First-principles data

compound & space group & functional & net magnetisation with non-collinear spins allowed [μB per formula unit] \\
\hline
CsFeO2 & P4_2/ncm, #138 & r2SCAN+U, by a search for non-collinear orders & 0.00 \\
RbSrFe3O6 & P21 & r2SCAN+U, by a search for non-collinear orders & 0.00 \\